r2SCAN+rVV10 gives α-strontium phosphate a unit-cell volume (hexagonal axes, Z = 3) of 491.8 Å³.